compound, space group, case, method, result
AuIn2, Fm-3m, "Si substituting for Au, 1 in 8", HISS, density of states N(E) averaged over approximately EF ± 0.4 eV 0.298 states/eV per atom
Pd2InSb, P21/c, -, OFR2, density of states N(E) averaged over approximately EF ± 0.4 eV 0.291 states/eV per atom
rhombohedral Ba4Pd4Li3CdZn4, "R3m, No. 160", -, PBEsol, density of states N(E) averaged over approximately EF ± 0.4 eV 0.542 states/eV per atom; Hill shear modulus 14.93 GPa; VRH Young's modulus 39.92 GPa; stiffness matrix element C11 78.98 GPa; stiffness matrix element C12 43.45 GPa; stiffness matrix element C13 23.09 GPa
tetragonal Ru6IrAg, "P4/mmm, No. 123", "Cu-for-Ag substitution, substitution level 1/4", r²SCAN, density of states N(E) averaged over approximately EF ± 0.4 eV 1.138 states/eV per atom
IrNi12Ga3, P4/mmm, -, PBEsol, density of states N(E) averaged over approximately EF ± 0.4 eV 1.139 states/eV per atom; spin polarization around the Fermi energy -14.29 %; largest local spin magnetic moment μ_spin 0.513 Bohr magnetons
monoclinic Ta3NbV, "C2/m, No. 12", -, AM05, density of states N(E) averaged over approximately EF ± 0.4 eV 1.416 states/eV per atom
tetragonal Fe4MnCoPt4Ni2, "P4mm, No. 99", "m/n superlattice, m = 1, n = 1", r²SCAN, density of states N(E) averaged over approximately EF ± 0.4 eV 0.695 states/eV per atom; spin polarization around the Fermi energy -58.71 %; largest local spin magnetic moment μ_spin 3.854 Bohr magnetons
monoclinic CMn2, "C2/m, No. 12", ↑↓↑↓ spin order, r²SCAN, density of states N(E) averaged over approximately EF ± 0.4 eV 0.556 states/eV per atom; largest local spin magnetic moment μ_spin 2.745 Bohr magnetons
monoclinic TaMoS3Te, "P2/m, No. 10", -, r²SCAN+rVV10, density of states N(E) averaged over approximately EF ± 0.4 eV 0.448 states/eV per atom
L21 TiCu2Al, -, -, r²SCAN, density of states N(E) averaged over approximately EF ± 0.4 eV 0.426 states/eV per atom
Nb4S3Se5, P3m1, -, optB86b-vdW, density of states N(E) averaged over approximately EF ± 0.4 eV 0.735 states/eV per atom
tetragonal TiCoAl, "I4mm, No. 107", "Nb-for-Ti substitution, substitution level 1/9", r²SCAN, density of states N(E) averaged over approximately EF ± 0.4 eV 0.875 states/eV per atom